Within mBEEF, rhombohedral IrLa6O12 (R-3, No. 148) (remark: other calculations of this phase find no net moment) is found to have a magnetic moment of 3.00 μB/formula unit.
Within r2SCAN+rVV10, monoclinic Mo3GaN5 (P21/m, No. 11) is found to have a net magnetic moment per formula unit of 0.04 μB.
trigonal NiPb2F6 (P-3, No. 147) was studied in rVV10, where its net moment equals 2.00 μB/formula unit.
Within TASK, MoCo2Pt (I4/mmm) (remark: doubtful; another spin order may be lower) is found to have a net magnetic moment of 1.87 μB/formula unit.
Within GGA-PBEsol, orthorhombic Co6TaTi (Pmm2, No. 25) (remark: another spin order may be lower) is found to have a total spin moment per formula unit of 4.43 μB.
Within WC, CoPt2Cu (P4/mmm) (remark: other calculations of this phase find no net moment) is found to have a magnetic moment of 2.53 μB/formula unit.
trigonal Pd2CoO2 (P-3m1, No. 164) was studied in r2SCAN meta-GGA, where its net magnetic moment per formula unit equals 1.44 μB.
Within GGA-PBEsol, RhCoAl2 (P4/mmm) is found to have a magnetic moment per formula unit of 0.13 μB.